tetragonal Ag₂SiP₂ in I4̄2d
functional: r2SCAN + SOC
remark: The undoped crystal's own electrons and holes change the coefficient by 10 μV/K or more up to 10¹⁸ per cm³ at 600 K and up to 10¹⁹ at 900 K, and the second set's often at heavier doping and lower temperature too. Those values, of which some even have their sign reversed, hang on the gap, and on giving electrons and holes the same relaxation time. r2SCAN usually makes a gap too narrow. HSE06 gives these bands a gap of 0.62 eV
electrical conductivity per relaxation time σ/τ of the undoped material at 300 K: 0.0013 ×10¹⁸ per Ω m s
electrical conductivity per relaxation time σ/τ of the undoped material at 600 K: 0.10 ×10¹⁸ per Ω m s
electrical conductivity per relaxation time σ/τ of the undoped material at 900 K: 0.54 ×10¹⁸ per Ω m s

cubic ordered GaAs₀.₈₇₅P₀.₁₂₅ in F4̄3m, O at the P position
functional: hybrid DFT (HSE06)
(0/1+) thermodynamic transition level above the valence band edge: 0.86 eV
(0/1+) thermodynamic transition level below the conduction band edge: 0.63 eV
(1-/0) thermodynamic transition level above the valence band edge: 1.16 eV
(1-/0) thermodynamic transition level below the conduction band edge: 0.34 eV

rhombohedral BiAlO₃, free holes
functional: HSE06 + SOC
Seebeck coefficient S at T = 900 K and doping concentration 1e+18 cm⁻³: 845 uV/K
Seebeck coefficient S at T = 900 K and doping concentration 1e+19 cm⁻³: 647 uV/K
Seebeck coefficient S at T = 900 K and doping concentration 1e+20 cm⁻³: 448 uV/K
Seebeck coefficient S at T = 900 K and doping concentration 1e+21 cm⁻³: 253 uV/K

monoclinic Ba(IO₃)₂·H₂O in C2/c
functional: B3LYP
calculated minimum vertical gap between the valence and conduction bands: 5.66 eV

Ca5MgTe6 in C2/m, Ca vacancy, site 2a at 0 0 0, in the growth that favours it most
functional: r2SCAN+rVV10 with HSE06 band edges
defect formation energy at mid-gap: 0.35 eV

tetragonal LaIn₁₄As in P4/mmm
functional: r2SCAN+rVV10
volume: 25.9 A^3/atom

Ag2BeSnS4 in I-42m, at 300 K
functional: DFT (r2SCAN)
phonon thermal conductivity in the a direction inside one 100 nm grain: 1.1 W/m·K
b-axis lattice thermal conductivity of a single 100 nm grain: 1.1 W/m·K
intragrain lattice thermal conductivity along c for a grain size of 100 nm: 0.55 W/m·K

hexagonal titanium dichloride in P6₃/mmc
functional: hybrid DFT (HSE06)
calculated band gap: 1.36 eV

tetragonal Cs₂TlZn₂F₇ in I4/mmm
functional: DFT (r2SCAN)
EFG tensor eigenvalue Vzz for Cs: 2.86 ×10²¹ V/m²
EFG asymmetry parameter η at the Cs site: 0.00
Cs quadrupolar coupling constant CQ (absolute value): 0.237 MHz
highest Cs NQR frequency: 0.051 MHz
EFG tensor eigenvalue Vzz for Tl: -0.50 ×10²¹ V/m²
EFG asymmetry parameter η at the Tl site: 0.00

cubic K₆Na₁₄MgTl₁₈ in Pm3̄
functional: DFT (r2SCAN)
average volume of potassium atoms by Bader partitioning: 25.2 Å^3
average volume of sodium atoms by Bader partitioning: 12.5 Å^3
average volume of magnesium atoms by Bader partitioning: 7.1 Å^3
average volume of thallium atoms by Bader partitioning: 47.8 Å^3

orthorhombic Ta₂Al₃ in Fdd2
functional: DFT (r2SCAN)
unscreened intraband plasma energy: 3.47 eV
unscreened plasma energy (minimum over polarisation directions): 3.38 eV
lowest plasmon energy: 18.79 eV
opaque-surface solar absorptance α_sol: 46 %
visible light transmission (VLT) through a 10 nm film: 25 %
hyperbolic bandwidth: 0.00 eV

tetragonal InSn in P4/mmm, uniaxial strain ε = +2% along [100]
functional: SevenNet-0 (machine-learned potential)
E(ε) − E(0): 0.352 meV per atom
uniaxial stress (+ tensile, − compressive): 0.190 GPa